Calculated properties

- AgBa<sub>2</sub>In<sub>2</sub> (C2/m, #12): DFT (r2SCAN) real part of the dielectric constant at a wavelength of 633 nm -1.1, imaginary part of the dielectric constant at a wavelength of 633 nm 21
- GaSiV<sub>6</sub> (Pm-3, #200): DFT (r2SCAN) real part of the dielectric constant at a wavelength of 633 nm 0.28, imaginary part of the dielectric constant at a wavelength of 633 nm 30
- Au<sub>3</sub>GeSb<sub>2</sub> (I4/mmm, #139): DFT (r2SCAN) real part of the dielectric constant at a wavelength of 633 nm -29, imaginary part of the dielectric constant at a wavelength of 633 nm 22
- ordered Hf<sub>0.5</sub>Ti<sub>0.5</sub>Ni (R-3m, #166): DFT (r2SCAN) real part of the dielectric constant at a wavelength of 633 nm 3.5, imaginary part of the dielectric constant at a wavelength of 633 nm 22
- Cm (Fm-3m): DFT (r2SCAN) real part of the dielectric constant at a wavelength of 633 nm -7.9, imaginary part of the dielectric constant at a wavelength of 633 nm 22
- AuInMgZr (Pmmm, #47): DFT (r2SCAN) real part of the dielectric constant at a wavelength of 633 nm 0.45, imaginary part of the dielectric constant at a wavelength of 633 nm 13
- SrMg9Ga3 (C2/m): DFT (r2SCAN) real part of the dielectric constant at a wavelength of 633 nm -22, imaginary part of the dielectric constant at a wavelength of 633 nm 20
- GaNb<sub>5</sub>Rh<sub>6</sub> (Immm, #71): DFT (r2SCAN) real part of the dielectric constant at a wavelength of 633 nm 0.30, imaginary part of the dielectric constant at a wavelength of 633 nm 30
- Ca3Ir2Zn3 (Cmcm): DFT (r2SCAN) real part of the dielectric constant at a wavelength of 633 nm -3.6, imaginary part of the dielectric constant at a wavelength of 633 nm 18
- AlIn<sub>2</sub>Pd<sub>3</sub>Zr<sub>3</sub> (Amm2, #38): DFT (r2SCAN) real part of the dielectric constant at a wavelength of 633 nm 2.8, imaginary part of the dielectric constant at a wavelength of 633 nm 30
- ordered CaZn<sub>2</sub>In<sub>1.5</sub>Ga<sub>0.5</sub> (P-4m2, #115): DFT (r2SCAN) real part of the dielectric constant at a wavelength of 633 nm -2.4, imaginary part of the dielectric constant at a wavelength of 633 nm 23
- InRu<sub>3</sub>Zr<sub>2</sub> (P4/mmm, #123): DFT (r2SCAN) real part of the dielectric constant at a wavelength of 633 nm 13, imaginary part of the dielectric constant at a wavelength of 633 nm 20
- FeHf<sub>2</sub>Ru (P4/mmm, #123): DFT (r2SCAN) real part of the dielectric constant at a wavelength of 633 nm 7.9, imaginary part of the dielectric constant at a wavelength of 633 nm 20
- Au<sub>8</sub>Cu<sub>2</sub>Zn (C2/m, #12): DFT (r2SCAN) real part of the dielectric constant at a wavelength of 633 nm -11, imaginary part of the dielectric constant at a wavelength of 633 nm 5.6
- La2RhGe6 (P-3m1): DFT (r2SCAN) real part of the dielectric constant at a wavelength of 633 nm -0.37, imaginary part of the dielectric constant at a wavelength of 633 nm 28
- GeS<sub>2</sub>Sc<sub>6</sub>Se<sub>3</sub> (C2/m, #12): DFT (r2SCAN) real part of the dielectric constant at a wavelength of 633 nm 3.0, imaginary part of the dielectric constant at a wavelength of 633 nm 5.4